Calculated properties

When Cu3Ag [Pmma, #51] is calculated with r2SCAN meta-GGA, the electron-phonon resistivity at 300 K is 2.3 μΩ cm.

We ran PBEsol + SOC on Pd5TlP [P4/mmm, #123] and found that its electron-phonon resistivity at 300 K is 13.0 μΩ cm.

We ran r2SCAN meta-GGA on Ca3InO [Pm-3m] (remark: doubtful: two programs disagree under PBEsol) and found that its electron-phonon resistivity at 300 K is 74.1 μΩ cm.

We ran r2SCAN meta-GGA on MgPd5Zn2 [I4/mmm, #139] and found that its electron-phonon resistivity at 300 K is 7.4 μΩ cm.